formula  space group  method  migration energy Em of H_i along the easiest route [eV]
Sr2V3O9  #9  r2SCAN+U (on a learned potential's structures, which DFT didn't relax again where its forces were small, with any size correction from that potential's own relaxations)  0.624